Crystal, Symmetry, Functional, Remark, Bulk-to-shear modulus ratio, Longitudinal acoustic velocity [km/s], v_t [km/s], Mean sound speed [km/s], θ_D [K], Lower limit of lattice thermal conductivity [W/m·K]
ClIPb, "Pnma, orthorhombic", r²SCAN+rVV10, -, 2.08, 2.46, 1.33, 1.49, 142, 0.29
α-O6P2Zn, -, r²SCAN, -, 1.90, 6.37, 3.54, 3.94, 522, 1.5
ordered MoSe1.5S0.5, "P3m1, trigonal", r²SCAN+rVV10, -, 1.45, 3.97, 2.38, 2.63, 289, 0.66
InPd2Pt2, "C2/c, monoclinic", r²SCAN, "metallic, and in good metals electrons carry most of the heat", 4.05, 4.15, 1.79, 2.02, 239, 0.68
BaIrO5, P-1, r²SCAN, -, 2.25, 3.79, 2.00, 2.24, 277, 0.75
Sb5U3V, "P6_3/mcm, hexagonal", r²SCAN, "metallic, and in good metals electrons carry most of the heat", 1.72, 3.61, 2.07, 2.30, 232, 0.50
CaAuAl4Ge2, R-3m, r²SCAN, "metallic, and in good metals electrons carry most of the heat", 1.62, 5.26, 3.06, 3.40, 371, 0.85
C22H24Eu2O16, "P-1, triclinic", r²SCAN+rVV10, -, 2.54, 4.50, 2.28, 2.56, 357, 1.1
S2Sc4Si, "Cmcm, orthorhombic", r²SCAN, "metallic, and in good metals electrons carry most of the heat", 1.83, 7.01, 3.94, 4.39, 487, 1.2
Fe2O12S4Sr, "P2/m, monoclinic", r²SCAN+U, -, 1.74, 5.46, 3.11, 3.46, 430, 1.1
C10H12CuN2O8S2, "P2_1/c, monoclinic", r²SCAN+rVV10, -, 2.68, 4.23, 2.11, 2.37, 331, 1.0
AuPd6Zr, "P4/mmm, tetragonal", r²SCAN, "metallic, and in good metals electrons carry most of the heat", 3.06, 4.59, 2.19, 2.46, 292, 0.79